| Compound | Symmetry | Method | Rigidity modulus [GPa] | Young's modulus of elasticity [GPa] | ν | Volumetric mass density [g cm⁻³] | Incompressibility K [GPa] | Universal elastic anisotropy index |
|---|---|---|---|---|---|---|---|---|
| monoclinic Sr5Au2N2 | C2/m | r2SCAN+rVV10 | 14.0 | 37.0 | 0.32 | 5.47 | 34.0 | 1.5 |
| Ca3Ir2C | C2/c | r2SCAN | 23.9 | 64.9 | 0.36 | 6.70 | 70.3 | 3.5 |